r2SCAN predicts that orthorhombic VMoAl [Cmcm, #63] has a Drude plasma energy ħΩ_p of 4.63 eV, a r.m.s. Fermi speed of 5.29 ×10⁵ m/s, a ρλ of 12.6 ×10⁻¹⁶ Ω m², an ω_p,min of 3.73 eV, a maximum plasma frequency of 5.84 eV and a product of resistivity and electron mean free path along the most favourable axis of 8.37 ×10⁻¹⁶ Ω m².

r²SCAN+U gives trigonal MnScInF6 [P312, #149] a mean atomic volume of 17 A^3/atom.

r2SCAN gives orthorhombic Nb4AlC2 [Cmcm, #63] a resistivity–mean free path product along the worst axis of 30.7 ×10⁻¹⁶ Ω m².

r²SCAN+rVV10 predicts that Ba4PdCu [P2/m] has a stiffness coefficient c44 of 5.6 GPa, a stiffness coefficient c55 of 4.7 GPa, a stiffness coefficient c66 of 5.5 GPa, a stiffness coefficient c15 of -0.8 GPa, a stiffness coefficient c25 of -1.8 GPa and a stiffness coefficient c35 of -1.0 GPa.

r2SCAN gives delafossite CuGaO2 [R-3m, #166] a stiffness coefficient c11 of 261 GPa, a stiffness coefficient c12 of 92.3 GPa, a stiffness coefficient c13 of 107 GPa, a stiffness coefficient c33 of 516 GPa, a stiffness coefficient c44 of 31.8 GPa and a stiffness coefficient c14 of 2.6 GPa.

PBE0 predicts that an indium–oxygen divacancy (V_In–V_O) in bixbyite In2O3 [Ia-3, #206] (remark: the host may rearrange around v_In–v_O(+2)) has an ε(2+/−) − E_v of 1.87 eV.

r2SCAN predicts that V4AlC2S [P-6m2] has a bulk modulus K of 191 GPa.

r2SCAN gives a randomly substituted solid solution of Rh0.25In0.75N [P63mc, #186] a formation energy per atom of 0.2 eV/atom.

r²SCAN shifted to the HSE06 gap predicts that K2Na2IrO4 [P21/c] has a calculated E_onset − E_g of 0.01 eV, a direct optical absorption coefficient α at λ = 589 nm of 0.00 per μm and an ideal solar cell efficiency η (thickness L = 0.5 μm, direct absorption) of 7.2 %.

r2SCAN gives orthorhombic Ba3InAlSi2 [Imm2, #44] a Drude plasma energy ħΩ_p of 2.10 eV, a r.m.s. Fermi speed of 3.67 ×10⁵ m/s, a ρλ of 43.2 ×10⁻¹⁶ Ω m², an ω_p,min of 0.64 eV, a maximum plasma frequency of 2.97 eV and a product of resistivity and electron mean free path along the most favourable axis of 22.6 ×10⁻¹⁶ Ω m².

r2SCAN predicts that MnFeP2 [P21/m] has a partial DOS of Mn 3d states at E_F per eV and Mn atom of 0.47, a partial DOS of Fe 3d states at E_F per eV and Fe atom of 0.53 and a partial DOS of P 3p states at E_F per eV and P atom of 0.067.

r2SCAN gives orthorhombic BaNi2Ga2 [Fddd, #70] a shortest Ni–Ga bond length of 2.37 angstrom and a shortest Ba–Ni bond length of 3.43 angstrom.

r2SCAN gives orthorhombic Zr2PtZn [Amm2, #38] (remark: metallic, and in good metals electrons carry most of the heat) a K/μ of 2.85, a longitudinal wave velocity of 4.63 km s⁻¹, a transverse wave speed c_T of 2.26 km s⁻¹, an average speed of sound of 2.54 km s⁻¹, a Θ_D of 284 K and a minimum lattice contribution to the thermal conductivity of 0.72 W/m-K.

r2SCAN gives La3Ag2Zn3 [Cmcm] a ⟨V_Bader⟩(La) of 25.5 Å^3, a ⟨V_Bader⟩(Ag) of 25.5 Å^3 and a ⟨V_Bader⟩(Zn) of 22.8 Å^3.

r²SCAN+rVV10 predicts that ZrO2-Ta2O5 glass (molar ratio 80.2:19.8) (remark: a learned potential made the glass) has a volumetric mass density of 6.44 g/cc.

r²SCAN shifted to the HSE06 gap gives orthorhombic ScOF [Pnma, #62] a refractive index for 589 nm light polarised parallel to the a-axis of 1.88, a refractive index at 589 nm for light polarized along b of 1.86 and an index of refraction for c-polarized light (589 nm) of 1.82.